First-principles data

* Sr2HfS4 in Pbam, -0.5% uniaxial strain along [010]: r2SCAN longest S bond length in the first coordination shell 2.638 Å, average transverse strain 0.153 %
* C₁₆H₁₆N₂S₄ in P1̄: HSE06+D3 longest S bond length in the first coordination shell 1.788 Å